Q: What does LDA give for Ag (elemental silver) in I4/mmm?
A: The unit cell volume (2 atoms) is 32.33 Å³.

Q: What does HSE06 give for Hf<sub>2</sub>O<sub>6</sub>Th in Pnma?
A: The unit cell volume (Z = 4) is 482.0 Å³ and the volume per atom is 13.39 Å³.

Q: What does HSE06 give for Mo<sub>4</sub>N<sub>5</sub>Ta in Amm2?
A: The unit cell volume (Z = 2) is 200.4 Å³.

Q: What does HSE06 give for Al<sub>2</sub>As<sub>3</sub>In<sub>3</sub>P<sub>2</sub> in Imm2?
A: The unit cell volume is 500.8 Å³ and the number of formula units Z is 2.

Q: What does PBE give for As<sub>4</sub>GaIn<sub>3</sub> in R3m?
A: The unit cell volume (hexagonal axes) is 675.5 Å³ and the number of formula units Z is 3.

Task: estimate the r2SCAN result for ClCuLaO<sub>7</sub>Sb<sub>2</sub> in P4/mmm.
Answer: unit cell volume 176.9 Å³ and number of formula units Z 1

Task: estimate the PET-OMat-S (machine-learned potential) result for HfLi<sub>2</sub>O<sub>6</sub>W in R3.
Answer: unit cell volume (hexagonal axes, Z = 3) 329.4 Å³

Task: estimate the PBEsol result for Ga<sub>4</sub>InN<sub>6</sub>Sc in Pmm2.
Answer: unit cell volume 149.3 Å³ and number of atoms in the cell 12

Q: What does r2SCAN+D4 give for C<sub>7</sub>La in C2/m?
A: The unit cell volume (Z = 4) is 355.5 Å³.

Q: What does PET-OMat-S (machine-learned potential) give for CuLiS<sub>8</sub>Ti<sub>4</sub> in F-43m?
A: The unit cell volume (56 atoms) is 1024 Å³.

Task: estimate the r2SCAN+rVV10 result for KICl<sub>2</sub> (potassium dichloroiodate(I)) in Pnma.
Answer: unit cell volume 484.2 Å³ and number of formula units Z 4

Task: estimate the r2SCAN result for BaGa<sub>2</sub>Ir in Cmmm.
Answer: unit cell volume 372.7 Å³ and number of formula units Z 4

Q: What does r2SCAN give for Sr2La2O5 in P21/m?
A: The unit cell volume (72 atoms) is 1229 Å³.

Q: What does MACE-MPA-0 (machine-learned potential) give for In<sub>3</sub>NP<sub>2</sub> in Cmc2<sub>1</sub>?
A: The unit cell volume (Z = 4) is 534.6 Å³.

Task: estimate the r2SCAN result for HfSiOTe3 in Cmmm.
Answer: unit cell volume 670.3 Å³ and number of formula units Z 4

Task: estimate the LDA result for AlLi<sub>2</sub>O<sub>4</sub>Pr in I-42m.
Answer: unit cell volume 168.3 Å³ and number of formula units Z 2

Q: What does r2SCAN give for Li3AgZn2Ge2O8 in P222?
A: The unit cell volume (Z = 1) is 185.6 Å³.

Q: What does TPSS give for BrCsI<sub>2</sub> in R-3m?
A: The unit cell volume (hexagonal axes, Z = 3) is 616.3 Å³.

Q: What does r2SCAN give for OsRuSe4 in P21/c?
A: The unit cell volume (Z = 2) is 213.5 Å³ and the volume per atom is 17.79 Å³.

Task: estimate the r2SCAN result for Sm3Mg4Ga4 in Immm.
Answer: unit cell volume 493.5 Å³ and number of formula units Z 2

Task: estimate the PBE result for Na<sub>3</sub>PS<sub>4</sub> (sodium thiophosphate) in I-42m.
Answer: unit cell volume 421.7 Å³ and number of formula units Z 2

Q: What does r2SCAN give for Cu<sub>3</sub>SeTe<sub>3</sub>V in R3m?
A: The unit cell volume (hexagonal axes, Z = 3) is 630.5 Å³ and the volume per atom is 26.27 Å³.

Q: What does r2SCAN+SOC give for Ca<sub>2</sub>GaNRh in P4/mmm?
A: The unit cell volume (Z = 1) is 94.29 Å³.

Q: What does vdW-DF2 give for NbTiS4 in P-1?
A: The unit cell volume (Z = 1) is 128.5 Å³ and the volume per atom is 21.41 Å³.

Task: estimate the PBEsol result for In<sub>2</sub>MgO<sub>6</sub>Zn<sub>2</sub> in R3m.
Answer: unit cell volume (hexagonal axes, Z = 3) 421.7 Å³ and volume per atom 12.78 Å³

Task: estimate the PBEsol result for B2 NbRu.
Answer: unit cell volume (Z = 1) 30.88 Å³

Task: estimate the PET-OMat-S (machine-learned potential) result for As<sub>4</sub>NaScZn<sub>4</sub> in P2/m.
Answer: unit cell volume (Z = 1) 201.2 Å³

Task: estimate the PET-OMat-S (machine-learned potential) result for CrNiSe<sub>2</sub> in P-3m1.
Answer: unit cell volume 66.85 Å³ and number of atoms in the cell 4

Task: estimate the PBEsol result for AuIn<sub>2</sub>Sc<sub>3</sub> in P4/mmm.
Answer: unit cell volume (6 atoms) 125.0 Å³

Q: What does PET-MAD-S 1.6 (machine-learned potential) give for AuV in Pmma?
A: The unit cell volume (Z = 2) is 60.35 Å³ and the volume per atom is 15.09 Å³.

Task: estimate the MACE-MPA-0 (machine-learned potential) result for MoPtTi<sub>2</sub> in P4/mmm.
Answer: unit cell volume (Z = 1) 63.03 Å³ and volume per atom 15.76 Å³

Task: estimate the r2SCAN+D3(BJ) result for C<sub>5</sub>Ge<sub>2</sub>Si<sub>5</sub> in Cm.
Answer: unit cell volume (24 atoms) 364.3 Å³ and volume per atom 15.18 Å³